Calculated properties

According to DFT (r2SCAN), Mo3Nb2Ta (No. 164) has a net moment per formula unit of 0.00 μB. According to DFT-PBE, ScTe (Cmcm) has a net magnetic moment of 0.00 μB/formula unit. At the optPBE-vdW level, CoBa3O6 (No. 12) (remark: another spin order may be lower) shows a total magnetic moment per formula unit of 3.0 μB. According to hybrid DFT (HSE06), Cu2SiSe3 (No. 9) has a magnetic moment of 0.00 μB per formula unit. According to r2SCAN+rVV10, Ba2SbBr (No. 166) has a net moment per formula unit of 0.00 μB. At the DFT (LDA) level, In2ZnLi2S5 (No. 2) shows a magnetic moment of 0.00 μB per formula unit. At the DFT (r2SCAN) level, In4Au3La (No. 123) shows a total spin moment of 0.00 μB per formula unit. At the DFT (r2SCAN) level, lanthanum tungsten nitride (No. 20) shows a total magnetic moment per formula unit of 0.00 μB. At the DFT (r2SCAN) level, Ti2CN (No. 166) shows a net magnetic moment of 0.00 μB per formula unit. According to DFT (r2SCAN), Pb3FeMn2 (No. 65) has a magnetic moment per formula unit of 9.98 μB. At the DFT (r2SCAN) level, TiLa2N3 (No. 15) shows a net magnetic moment of 0.00 μB/formula unit. According to DFT (r2SCAN), AcNi2B2C (I4/mmm) has a total magnetic moment of 0.00 μB/formula unit. At the DFT (r2SCAN) level, GeS2 (P-3m1) shows a net moment of 0.00 μB/formula unit. At the r2SCAN+rVV10 level, Cs2Te2 (Pbam) shows a total magnetic moment per formula unit of 0.00 μ_B. According to DFT (r2SCAN), V2AlCoO8 (No. 3) has a net magnetic moment of 0.00 μB/formula unit. According to DFT-PBEsol, Pb2FeNaO6 (No. 146) (remark: another spin order may be lower) has a total magnetic moment of 1.52 μB/formula unit. According to DFT (r2SCAN), Mn4FeCo10Ge5 (I4/m) has a total magnetic moment per formula unit of 26.03 μ_B. At the DFT-PBE level, AlMgY (No. 189) shows a total magnetic moment of 0.00 μB per formula unit. At the r2SCAN+U+rVV10 level, V2F5 (No. 5) (remark: the magnetic order is undecided) shows a magnetic moment of 5.00 μB/formula unit. According to r2SCAN+rVV10, CaHgMo2O8 (P2/c) has a net magnetic moment of 0.00 μB/formula unit. According to DFT-PBEsol, YTiGe (I4/mmm) has a total magnetic moment per formula unit of 1.33 μ_B. According to DFT (r2SCAN), Zn2Ga2O5 (Cmcm) has a total spin moment of 0.00 μB per formula unit. At the HSE06+D3 level, HfPb2O6 (No. 60) shows a total magnetic moment of 0.00 μB per formula unit. According to HSEsol, InCuCs2Br6 (No. 139) has a magnetic moment of 0.00 μB per formula unit. According to r2SCAN+rVV10, MgAuSb (I-4c2) has a magnetic moment of 0.00 μB/formula unit. According to HISS, Al2TlMn (No. 139) (remark: not the ground state) has a magnetic moment of 4.14 μB/formula unit. According to DFT-PBE, eta-carbide Co2W4C has a total magnetic moment per formula unit of 0.00 μ_B. According to r2SCAN+U, MoSnF5 (No. 15) has a magnetic moment per formula unit of 0.00 μB. At the DFT (LDA) level, antiperovskite GaMn3C (No. 221) (remark: other calculations of this phase find no net moment) shows a total magnetic moment per formula unit of 3.62 μB. According to DFT-PBEsol, CoYSm (No. 71) (remark: doubtful; another spin order may be lower) has a net magnetisation of 5.98 μB per formula unit. At the HSEsol level, Heusler GaTiNi2 (No. 225) shows a net moment of 0.67 μB/formula unit. At the DFT-PBE level, Al6CaKSi2 (No. 123) shows a net magnetic moment of 0.00 μB/formula unit.